HSE06 predicts that Ba4YRu3O12 in Cm has a calculated smallest direct band-gap energy E_g,dir of 1.63 eV. r2SCAN+rVV10 gives a-Zr0.48Al0.31Hf0.21OxNy (N/(N+O) = 0.29) (remark: a learned potential made the glass) a Cahill-Pohl minimum thermal conductivity at room temperature of 1.1 W/m·K, a high-temperature limit of the Cahill-Pohl minimum thermal conductivity of 1.3 W/m·K, a longitudinal speed of sound of 6.05 km/s and a v_T of 3.13 km/s. PET-MAD-S 1.6 (machine-learned potential) gives In2N3Sc in P3m1 a ΔH_f of -0.69 eV per atom. HSE06 predicts that AuCa2Co3 in R-3m has an atomic volume of 18.5 Å³/atom. an optimally tuned hybrid with spin-orbit coupling gives BCdCuS3 in Cc a calculated VBM–CBM gap of 2.91 eV. r²SCAN predicts that BaGa4O7 in C2/c has an ε_s of 9.2. r2SCAN+rVV10 predicts that Ge2Pt3Si2Zr in Pm has an atomic volume of 16.7 Å³/atom. HSE06 predicts that Ca on Hf's site next to Ti on Hf's site in monoclinic HfO2 in P21/c (remark: the host may rearrange around Ca_Hf–Ti_Hf(+1); the host may rearrange around Ca_Hf–Ti_Hf(0)) has a (+/0) defect level above the top of the valence band of 0.39 eV and a (+/0) defect level below the bottom of the conduction band of 5.29 eV. r2SCAN with HSE06 band edges predicts that Cr3Ga on top of GaN(000-1) (remark: this method failed its lab check) has an E_c − E_F at the interface of 1.08 eV and an E_F − E_v at the interface of 2.07 eV. vdW-DF2 predicts that Ag substituting for Zn (site 3 of 3) in SrZn11 in I41/amd (1 in 22) has a mean density of states in a window of roughly ±0.4 eV centred on E_F of 0.221 states/eV per atom. r²SCAN gives Ba3Rh7Si2 in R-3m an ε_2^inter(0.5 eV) of 61, an ε_2^inter(0.75 eV) of 54, an ε_2^inter(1 eV) of 52, an ε_2^inter(1.25 eV) of 37, an ε_2^inter(1.5 eV) of 24 and an ε_2^inter(2 eV) of 16. r2SCAN+rVV10 gives Cl4KRbSr in I4mm a hull distance of 115 meV per atom, a cohesive energy of the solid of 3.74 eV per atom and a density ρ of 2.35 g/cm3. r²SCAN gives β-triboron silicide a K/G of 1.17, a longitudinal speed of sound of 11.9 km/s, a S-wave velocity V_S of 7.51 km/s, a v_m of 8.26 km/s, a θ_Debye of 1135 K and a minimal lattice thermal conductivity (k_min) of 3.2 W/m·K. HSE06 predicts that AgBaO8S2 in C2/m has a calculated VBM–CBM gap of 2.23 eV. r²SCAN predicts that AgO4Se in C2/c has a hull distance of 19 meV per atom, a cohesive energy of the solid of 3.27 eV per atom and a density ρ of 4.48 g/cm3. r²SCAN gives C2Hf4SbSn in P-6m2 an atomic volume of 17.3 Å³/atom. r2SCAN + spin-orbit coupling gives CaHfO3 (calcium hafnium oxide) in R-3c a spin splitting of the valence band of 0.00 meV, a linear spin-splitting coefficient for holes of 0.00 eV Å, a CB split-off energy of 0.23 eV, a spin-orbit-induced spin splitting in the conduction band of 0.00 meV and a spin-splitting parameter α of the conduction band of 0.00 eV Å. WC predicts that Ge2S3Sn2Te in Cm has a calculated VBM–CBM gap of 0.16 eV. PET-OMAD-S (machine-learned potential) predicts that Ir2TaZr in P4/mmm has a lowest zone-center optical phonon frequency (negative if imaginary) of 89.85 cm^-1. r2SCAN + spin-orbit coupling predicts that electron carriers in Ba3SeTe2 in Immm has a Seebeck coefficient S at T = 600 K and doping concentration 1e+18 cm⁻³ of -583 μV/K, a Seebeck coefficient S at T = 600 K and doping concentration 1e+19 cm⁻³ of -385 μV/K, a Seebeck coefficient S at T = 600 K and doping concentration 1e+20 cm⁻³ of -196 μV/K and a Seebeck coefficient S at T = 600 K and doping concentration 1e+21 cm⁻³ of -61 μV/K. r2SCAN+rVV10 with HSE06 band edges gives a F atom occupying a Se lattice site in Ag2In2SSe3 in C2 (lattice site 2a (0 0.76 0), growth environment most favourable for its incorporation) a formation energy (E_F = E_g/2) of 1.08 eV. PBEsol predicts that CoPtTi4 in P4/mmm has a mean density of states in a window of roughly ±0.2 eV centred on E_F of 0.704 states/eV per atom, an electron spin polarization in an energy window around E_F of -2.03 %, a Voigt–Reuss–Hill shear modulus of 65.74 GPa, a Young's modulus E in the Hill approximation of 174.3 GPa, a second-order elastic constant C11 of 241.9 GPa and a second-order elastic constant C12 of 125.9 GPa. HSE06 gives Br6CaKU in P-31c a calculated smallest direct band-gap energy E_g,dir of 3.26 eV. PBEsol gives PNO in I212121 an atomic volume of 12.6 Å³/atom. r2SCAN+rVV10 predicts that trigonal SiO2(01-11)/cubic BaSe(100) has a shortest interfacial contact distance of 2.26 Å. r²SCAN gives VMnNi2 in P4/mmm a mean imaginary part of the interband dielectric function from 800 to 2500 nm of 30. r²SCAN gives HfNZr4 in C2/c a ΔH_f of -0.67 eV per atom. r2SCAN+rVV10 shifted to the HSE06 gap predicts that Mg4STe3 in Pmn21 has a refractive index along the a axis at 589 nm of 2.34, an index of refraction for b-polarized light (589 nm) of 2.35 and an index of refraction for c-polarized light (589 nm) of 2.37. PET-MAD-S 1.6 (machine-learned potential) gives Ag2O4SiZn in Pc (-1.5% equibiaxial strain in (001)) a lowest zone-center optical phonon frequency (negative if imaginary) of 45.62 cm^-1. r²SCAN gives the 99Ru Mössbauer resonance in FeRuTi6 in I4/mmm a Ru IS vs. Ru metal of 0.21 mm/s, a Ru Mössbauer quadrupole coupling constant e²qQ of -0.09 mm/s, an EFG tensor eigenvalue V_zz for Ru of -1.21 ×10²¹ V/m² and a quadrupole asymmetry parameter for ruthenium of 0.16. r²SCAN gives Tl2CdSnSe4 in I-42m a ΔH_f of -0.57 eV per atom. r²SCAN predicts that AuIn2Sr in Cmcm has an absorption cross section per particle volume (C_abs/V) for a small sphere immersed in water, 400 to 700 nm of 14 μm²/μm³ and an absorption cross section per particle volume (C_abs/V) for a small sphere immersed in water, 700 to 1350 nm of 5.8 μm²/μm³.